{"compound": "CKN", "space_group": "C2", "method": "r2SCAN meta-GGA", "volume [Å³ per atom]": 18.3}
{"compound": "BaSc2Te4", "space_group": "Pnma", "system": "fluorine substitutional on tellurium, site 4c at 0.09 0.25 0.57, in the growth that favours it most", "method": "r2SCAN+rVV10 with HSE06 band edges", "formation energy with Fermi level at valence band top (charge +1) [eV]": 0.44, "formation energy with Fermi level at valence band top (charge 0) [eV]": 1.46}
{"compound": "K2Pt(NO2)4Br2", "space_group": "P21/c", "method": "r2SCAN meta-GGA", "mean Bader charge (K) [e]": 0.90, "mean Bader charge (Pt) [e]": 1.04, "mean Bader charge (N) [e]": 0.52, "mean Bader charge (Br) [e]": -0.36, "mean Bader charge (O) [e]": -0.52}
{"compound": "TeS", "space_group": "P3221", "method": "r2SCAN+rVV10", "volume [Å³ per atom]": 28.6}
{"compound": "MgSb", "space_group": "Pbca", "method": "r2SCAN and r2SCAN+rVV10", "highest polar longitudinal frequency [cm-1]": 286}
{"compound": "Mg2O4Si", "space_group": "P-3m1", "system": "chlorine substitutional on oxygen, site 6i at 0.19 0.81 0.22", "method": "HSE06 hybrid DFT", "transition level above valence band (+1/-1) [eV]": 5.11, "transition level below conduction band (+1/-1) [eV]": 1.56}
{"compound": "Ca2N5W2", "space_group": "C2/m", "method": "r2SCAN meta-GGA", "remark": "metallic, and in good metals electrons carry most of the heat", "bulk over shear modulus": 2.50, "longitudinal sound speed [km/s]": 5.57, "transverse sound speed [km/s]": 2.84, "mean sound speed [km/s]": 3.19, "Debye temperature [K]": 389, "minimum lattice thermal conductivity [W/(m K)]": 1.1}
{"compound": "Al3Dy", "space_group": "Pm-3m", "method": "r2SCAN meta-GGA", "bulk modulus [GPa]": 85}
{"compound": "AlScSe5Sr2", "space_group": "Cmc21", "method": "r2SCAN with spin–orbit coupling", "undoped Seebeck coefficient (900 K) [μV/K]": -411}
{"compound": "AlPtZr", "space_group": "P-62m", "method": "PBEsol with spin–orbit coupling", "plasma energy [eV]": 2.8, "root mean square Fermi speed [×10⁶ m/s]": 0.29, "states of both spins at Fermi level [per eV per atom]": 0.64, "electron phonon coupling lambda": 0.62, "transport electron phonon coupling": 0.66, "phonon energy below which half of the transport coupling lies [meV]": 12}
{"compound": "Co3Ni4Rh", "space_group": "C2/m", "method": "r2SCAN meta-GGA", "mean Bader charge (Co) [e]": 0.17, "mean Bader charge (Ni) [e]": -0.04, "mean Bader charge (Rh) [e]": -0.34}
{"compound": "Ga2Mg2SrZn2", "space_group": "R-3m", "method": "r2SCAN meta-GGA", "states at the Fermi level [per eV per atom]": 0.24}